Computed values

With vdW-DF3-opt2, we obtain for the V_{Zr}⁰ defect (site 2 of 2) in orthorhombic Zr₃Ti₃Au₂ [Pmm2] (32-atom host supercell, chemical potentials taken from the elemental phases) (remark: doubtful: it includes the strain energy of another functional's geometry) a defect formation energy of 1.96 eV. Calculations on monoclinic Ag₃ZnF₆ [P2₁/c] with DFT (r2SCAN) yield a mean Bader charge (Ag) of 0.95 e, a mean Bader charge (Zn) of 1.53 e and a mean Bader charge (F) of -0.73 e. With r2SCAN with HSE06 band edges, we obtain for the La_{Ca} defect in cubic SrCa₃O₄ [Pm3̄m] (under the most favorable growth conditions for the defect) (remark: further charges may be stable) a formation energy with Fermi level at valence band top (charge +1) of -3.74 eV. With r2SCAN+rVV10 with HSE06 band edges, we obtain for the Sr-terminated SrHfO₃(101)–Pt(001) interface an electron barrier of 2.95 eV.